Simulation summary

## ScP [F-43m]
r2SCANh results
calculated min. direct gap: 2.48 eV
density ρ: 2.43 g/cm^3
expt.: ScP (Fm-3m): band gap 1.1 eV, density 3.364 g/cm³ (X-ray)

## BiSb2S5 [P-1, No. 2]
r2SCAN+rVV10 results
formation energy per atom: -0.30 eV/atom